Simulation summary

According to r2SCAN, LaSc4S6 [Cmcm] has a DOS at the Fermi level of 0.36 per eV per atom. At the r2SCAN level, Ac2NpO6 [Pnnm, #58] shows a conduction-band effective mass of 12.00 m_0. At the r2SCAN level, Dy5S7 [C2/m, #12] shows a modulus of elasticity in shear of 42.5 GPa, an E-modulus of 109 GPa, a ν of 0.29, a crystallographic density D_x of 6.32 g/cm3, a bulk modulus (K) of 84.6 GPa and an elastic anisotropy index Aᵁ of 0.41. When it is measured, the density is 6.35 g/cm³. According to HISS, In2CrAlO6 [R3, #146] (remark: doubtful) has a calculated widest band gap in the vicinity of the Fermi level of 4.917 eV. At the r2SCAN level, Zr3AlO [Cmcm, #63] ((001)-plane biaxial strain: +1.5%) shows a lattice parameter along the a axis of 3.441 Å, a unit-cell parameter b of 11.60 Å, a unit-cell edge length c of 8.800 Å, a crystallographic density D_x of 5.988 g/cm3, a mean nearest-neighbour (NN) spacing of 2.414 Å and a minimum distance from Al to its nearest neighbors of 2.840 Å. According to r2SCAN+rVV10, RbLiLaBr5 [C2/c] has a band center ε_4p − E_VBM of occupied Br states of -0.86 eV. At the r2SCAN+rVV10 with HSE06 band edges level, a substitutional F impurity at the S site (F_S) in ordered GeSe0.75S0.25 [P-1, #2] shows a zero-phonon line energy E_ZPL for capture of an electron by the defect with charge 0 of 0.75 eV, a lattice relaxation energy for electron capture by the 0 charge state of 0.36 eV, an average phonon energy ⟨ħω⟩ for electron trapping at a defect of charge 0 of 9 meV, a lower-bound estimate of the Huang–Rhys parameter S for electron trapping in charge state 0 of 38.0, a classical electron capture barrier ΔE_b (initial charge 0) of 0.11 eV and a PL peak position for radiative electron capture by the 0 charge state of 0.39 eV. According to r2SCAN, La6Co3Cu [P21/m, #11] has a heat of formation of 0.04 eV per atom. According to r2SCAN+rVV10, La3FeBi [Amm2, #38] has a net magnetic moment μ of 0.00 μB/atom. At the r2SCAN+U level, Li4MnOF5 [C2/m, #12] shows a splitting between the top valence band and the next same-spin band of 0.05 eV. According to HSE06, PdAuCu3In [P3m1, #156] has an atomic volume of 14.9 Å3/atom. At the r2SCAN level, a Zr–O defect pair (Zr_Al–O_N) in w-aluminum nitride shows a double donor level (+/2+) above E_v of 3.09 eV, a donor level (0/+) above E_v of 3.78 eV, an acceptor level (-/0) above E_v of 4.21 eV and a double acceptor level (2-/-) above E_v of 4.82 eV.